Formula & Symmetry & Method & Result \\
\hline
Ag2CaSiS4 & Pmn21 & DFT (LDA) & unit cell volume 344.6 Å³; number of formula units Z 2 \\
CsCl-type iron monosilicide & - & PET-MAD-S 1.6 (machine-learned potential) & conventional cell volume 20.15 Å³; number of formula units Z 1 \\
Pr$_3$InC (praseodymium indium carbide) & Pm$\bar{3}$m, cubic & SevenNet-l3i5 (machine-learned potential) & unit cell volume 139.1 Å³; number of atoms in the cell 5; volume per atom 27.82 Å³ \\
tetragonal VNaAs & P4/nmm, tetragonal & DFT-r2SCAN & unit cell volume 115.8 Å³; number of atoms in the cell 6; volume per atom 19.30 Å³ \\